Simulation summary

* NaBa3BiO6 (R-3c): DFT-PBEsol total magnetic moment 0.00 μB/formula unit
* perovskite YTiO3 (Pnma): revPBE magnetic moment 1.0 μB/formula unit
* Zr4MnBi (Pnma): DFT-r2SCAN net magnetic moment 0.00 μB per formula unit
* SrMgVO4 (I4mm): optB88-vdW (remark: another spin order may be lower) total spin moment per formula unit 0.85 μB
* Li3Rh2PuS6 (C2/m): DFT-r2SCAN net magnetisation per formula unit 0.00 Bohr magnetons
* GaMoN2 (P63mc): DFT-r2SCAN total spin moment per formula unit 0.00 μB
* Li2BeSi (P63/mmc): DFT-PBE net magnetisation per formula unit 0.00 Bohr magnetons
* Ca2In5Bi (Pbam): DFT-r2SCAN magnetic moment 0.00 μB per formula unit
* BaAlSi (P-6m2): DFT-PBE magnetic moment per formula unit 0.00 μB
* Cr2NiO3 (P-3m1): optB88-vdW total magnetic moment 0.00 μB per formula unit
* Ba2Er2O5 (C2/m): r2SCAN+SOC (remark: another spin order may be lower) magnetic moment 5.90 μB per formula unit
* In2S3 (R-3m): HSE06+D3 net magnetisation per formula unit 0.00 Bohr magnetons
* Fe3PdTe8 (C2/m): DFT-PBEsol (remark: another spin order may be lower) magnetic moment per formula unit 2.30 μB
* TaMn4Cd (F-43m): DFT-r2SCAN (remark: another spin order may be lower) total magnetic moment 7.20 μB/formula unit
* Heusler TiCo2Mn: DFT (LDA) net moment 4.73 μB/formula unit
* Na3TlI4 (I4/mmm): r2SCAN+rVV10 total spin moment per formula unit 0.00 μB
* Rb2HfO3 (P63/mcm): DFT-PBE magnetic moment 0.00 μB per formula unit
* LiHg2AlO4 (P2/c): DFT-r2SCAN total spin moment 0.00 μB/formula unit
* Ca2PbY2O4(BO3)2 (P21/c): DFT-r2SCAN net magnetisation per formula unit 0.00 Bohr magnetons
* NaInTe2 (I4/mcm): DFT-r2SCAN net magnetic moment 0.00 μB per formula unit
* LuInAl2 (P4/mmm): DFT-r2SCAN total magnetic moment 0.00 μB per formula unit
* EuLaNiGa7 (P4mm): PBE+U (remark: another spin order may be lower) net magnetisation per formula unit 7.04 Bohr magnetons
* FeNi2Pd (P4/mmm): DFT-r2SCAN magnetic moment 5.17 μB/formula unit
* Fe2CoSi (I4/mmm): DFT-r2SCAN (remark: another spin order may be lower) magnetic moment 6.53 μB/formula unit
* ZrNbTe4 (C2/m): DFT-r2SCAN (remark: the magnetic order is undecided) total magnetic moment 0.00 μB/formula unit
* Ba2Co2O5 (P4/mmm): DFT-r2SCAN net magnetic moment 0.00 μB/formula unit
* Al7C3N3 (P63mc): DFT-r2SCAN magnetic moment 0.00 μB per formula unit
* Ba2MnTe3 (Cmcm): r2SCAN+rVV10 net magnetisation per formula unit 0.00 Bohr magnetons
* CoAu2AgIn (P3m1): vdW-DF (remark: another spin order may be lower) total magnetic moment 1.22 μB per formula unit
* PdIn2SiSe6 (I41/amd): r2SCAN+rVV10 total magnetic moment 0.00 μB per formula unit
* NiMnO2(OH) (Cmc21): DFT-r2SCAN magnetic moment 0.00 μB/formula unit
* Sc2PdSi3 (Fmmm): DFT-r2SCAN net magnetic moment 0.00 μB/formula unit